Compound, Space group, Functional, Result
YPt2Ga, P63/mmc, r²SCAN, wavelength at the reflectance minimum 410 nm; reflectance at the dip minimum 38 %
EuYRh2B2N2, P4mm, r²SCAN, shortest B–N bond length 1.45 angstrom; shortest Rh–B bond length 2.18 angstrom; shortest Y–N bond length 2.33 angstrom; shortest Eu–N bond length 2.38 angstrom